Computed values

When C10H24Cu2N4O8 (P-1) (at p = 4 GPa) is calculated with HSE06+D3(BJ) (remark: not the ground state), the largest local spin magnetic moment μ_spin is 0.689 μB. When Pr2Fe2O3Se2 (I4/mmm) is calculated with DFT-r2SCAN, the Néel temperature excluding 4f moments is 102 K, the mean-field transition temperature TMF without 4f moments is 265 K, the Curie–Weiss temperature excluding 4f moments is -73 K, the energy span of the magnon dispersion is 48 meV and the largest spin-wave velocity is 12 km/s. When Ba4AsI2Cl (P2/m) is calculated with r2SCAN+rVV10, the atomic volume is 38 Å³/atom. When the Cr-Ni-Rh compound CrNiRh (Imm2) is calculated with DFT-r2SCAN, the D(EF) is 0.88 per eV per atom.